{"compound": "orthorhombic LiC(011) on a rhombohedral gallium oxide (01-12) substrate", "method": "r2SCAN+rVV10 with HSE06 band edges", "valence band lineup (film measured from the substrate) [eV]": 0.18, "conduction band lineup (film measured from the substrate) [eV]": 0.18}
{"compound": "TbPO4", "space_group": "I41/amd", "method": "r2SCANh", "remark": "of the electrons alone, at long wavelengths", "refractive index (RI)": 1.75, "optical birefringence": 0.0957, "expt.": "refractive index = 1.677 (at 589 nm, in the basal plane)"}